Calculated properties

Within r2SCAN, YbRh$_2$SiP [I4mm] is found to have a per-atom electron population of the occupied Yb(5d) states of 2.0, a per-atom electron population of the occupied Yb(4f) states of 13.7, a mean energy of the filled ytterbium 4f states measured from the Fermi level of -0.39 eV, a per-atom electron population of the occupied Rh(4d) states of 8.3, a mean energy of the filled rhodium 4d states measured from the Fermi level of -3.49 eV and a per-atom electron population of the occupied Si(3p) states of 2.6. LaNi₂Sn₄Sr [#38] was studied in r2SCAN, where its per-atom electron population of the occupied Sn(5s) states equals 1.4, its mean energy of the filled tin 5s states measured from the Fermi level equals -7.60 eV, its per-atom electron population of the occupied Sn(5p) states equals 3.0 and its mean energy of the filled tin 5p states measured from the Fermi level equals -2.72 eV. Li$_4$GaRhO$_6$ [C2] was studied in r2SCAN, where its per-atom electron population of the occupied Ga(4s) states equals 0.5, its mean energy of the filled gallium 4s states measured from the Fermi level equals -6.06 eV, its per-atom electron population of the occupied Ga(4p) states equals 0.7, its mean energy of the filled gallium 4p states measured from the Fermi level equals -4.60 eV, its per-atom electron population of the occupied Rh(4d) states equals 6.7 and its mean energy of the filled rhodium 4d states measured from the Fermi level equals -4.26 eV. Within r2SCAN+rVV10, RhBi$_3$ [Pnma] is found to have a per-atom electron population of the occupied Rh(4d) states of 8.4, a mean energy of the filled rhodium 4d states measured from the Fermi level of -2.70 eV, a per-atom electron population of the occupied Bi(6s) states of 1.9, a mean energy of the filled bismuth 6s states measured from the Fermi level of -10.96 eV, a per-atom electron population of the occupied Bi(6p) states of 3.0 and a mean energy of the filled bismuth 6p states measured from the Fermi level of -3.00 eV. Within r2SCAN, Hf$_3$Ru$_4$Sn [Pmmm] is found to have a per-atom electron population of the occupied Sn(5p) states of 2.7 and a mean energy of the filled tin 5p states measured from the Fermi level of -4.46 eV. Within r2SCAN+rVV10, Ca2Rh [I4/mmm] is found to have a per-atom electron population of the occupied Rh(4d) states of 9.0 and a mean energy of the filled rhodium 4d states measured from the Fermi level of -1.87 eV. Within r2SCAN, InGaS$_3$ [P6$_1$] is found to have a per-atom electron population of the occupied In(5s) states of 0.9, a normalized first moment of the occupied In 5s projected density of states about the VBM of -5.48 eV, a per-atom electron population of the occupied In(5p) states of 1.5, a per-atom electron population of the occupied Ga(4s) states of 0.9, a normalized first moment of the occupied Ga 4s projected density of states about the VBM of -7.13 eV and a per-atom electron population of the occupied Ga(4p) states of 1.7. Y$_4$Ag$_3$In$_2$ [C2/m] was studied in r2SCAN, where its per-atom electron population of the occupied Y(4d) states equals 2.1, its mean energy of the filled yttrium 4d states measured from the Fermi level equals -2.01 eV, its per-atom electron population of the occupied Ag(4d) states equals 9.7, its mean energy of the filled silver 4d states measured from the Fermi level equals -5.33 eV, its per-atom electron population of the occupied In(5s) states equals 1.2 and its mean energy of the filled indium 5s states measured from the Fermi level equals -5.87 eV. Within r2SCAN, Au2AlSn [P21/m] is found to have a per-atom electron population of the occupied Sn(5p) states of 2.5 and a mean energy of the filled tin 5p states measured from the Fermi level of -3.76 eV. Bi6GaNb3O18 [P1] was studied in r2SCAN, where its per-atom electron population of the occupied Ga(4p) states equals 0.7, its normalized first moment of the occupied Ga 4p projected density of states about the VBM equals -3.82 eV, its per-atom electron population of the occupied Nb(4d) states equals 2.5, its normalized first moment of the occupied Nb 4d projected density of states about the VBM equals -3.83 eV, its per-atom electron population of the occupied O(2p) states equals 4.9 and its normalized first moment of the occupied O 2p projected density of states about the VBM equals -2.44 eV. SnP$_2$O$_7$ [P2$_1$/c] was studied in r2SCAN, where its per-atom electron population of the occupied Sn(5s) states equals 0.6, its normalized first moment of the occupied Sn 5s projected density of states about the VBM equals -8.30 eV, its per-atom electron population of the occupied Sn(5p) states equals 0.9, its normalized first moment of the occupied Sn 5p projected density of states about the VBM equals -5.60 eV, its per-atom electron population of the occupied P(3p) states equals 1.1 and its normalized first moment of the occupied P 3p projected density of states about the VBM equals -5.25 eV. Within r2SCAN+rVV10, TlCdCl3 [Pnma] is found to have a per-atom electron population of the occupied Tl(6s) states of 1.9, a normalized first moment of the occupied Tl 6s projected density of states about the VBM of -3.05 eV, a per-atom electron population of the occupied Tl(6p) states of 0.8, a per-atom electron population of the occupied Cd(4d) states of 10, a normalized first moment of the occupied Cd 4d projected density of states about the VBM of -7.31 eV and a per-atom electron population of the occupied Cl(3p) states of 5.6. Within r2SCAN+rVV10, C$_{13}$H$_{19}$ClO$_4$ [P2$_1$] is found to have a per-atom electron population of the occupied Cl(3p) states of 5.2 and a normalized first moment of the occupied Cl 3p projected density of states about the VBM of -2.17 eV. Within r2SCAN+rVV10, C$_7$H$_7$ClCoN$_2$O$_4$ [C2/c] is found to have a per-atom electron population of the occupied Co(3d) states of 7.2, a normalized first moment of the occupied Co 3d projected density of states about the VBM of -1.97 eV, a per-atom electron population of the occupied C(2p) states of 2.4, a normalized first moment of the occupied C 2p projected density of states about the VBM of -6.91 eV, a per-atom electron population of the occupied O(2p) states of 4.7 and a normalized first moment of the occupied O 2p projected density of states about the VBM of -4.89 eV. BaSn$_2$F$_{10}$ [C2/c] was studied in r2SCAN, where its per-atom electron population of the occupied Ba(5p) states equals 6.0, its normalized first moment of the occupied Ba 5p projected density of states about the VBM equals -8.15 eV, its per-atom electron population of the occupied Sn(5s) states equals 0.5, its normalized first moment of the occupied Sn 5s projected density of states about the VBM equals -5.33 eV, its per-atom electron population of the occupied Sn(5p) states equals 0.7 and its normalized first moment of the occupied Sn 5p projected density of states about the VBM equals -2.88 eV. Sr$_2$Ir$_4$ZnSn$_3$ [P$\bar{4}$m2] was studied in r2SCAN, where its per-atom electron population of the occupied Sn(5p) states equals 2.9 and its mean energy of the filled tin 5p states measured from the Fermi level equals -3.51 eV.